Computed values

Crystal & Symmetry & System & measured & Theory & Computed bandgap [eV] \\
\hline
rhombohedral bismuth ruthenium titanium oxide Bi2RuTiO6 & #166 & - & - & DFT (PBEsol) & 0.00 \\
Na2PtI2Br4 & P-1 & - & - & DD-r²SCANH & 2.53 \\
trigonal Sn2Sb2Se5 & #164 & - & - & HSE06 hybrid DFT & 0.38 \\
TaVF6 & R-3m & - & - & GW (G₀W₀@r²SCAN) & 2.98 \\
KFe2Se3 & Cmcm & - & - & PBEsol+DMFT & 0.00 \\
Sr2Co0.75Ca0.25WO6 & #2 & random substitutional alloy & - & HSE06 hybrid DFT & 3.42 \\
delafossite YCuO2 & R-3m & - & YCuO2 (phase not stated): optical gap = 3.5 eV & HSE06 hybrid DFT & 3.92 \\
CrP2 & C2/m & (100) surface, 3.5 Å film & - & PBEsol+DMFT & 0.00 \\
Rb2Au2TeSe & Amm2 & - & - & HSE06 hybrid DFT & 2.52 \\
hexagonal Mn3Ge & P63/mmc & -2.25% uniaxial strain along [0001] & unstrained Mn3Ge (phase not stated): band gap = 0 eV (a metal, no gap) & AM05 & 0.00 \\
tetragonal magnesium zinc tin arsenide MgZnSn2As4 & #82 & - & - & GW (G₀W₀@r²SCAN) & 1.04 \\
C10H5Cl2NO2 & P-1 & at 2 GPa & - & PBE0 & 4.42 \\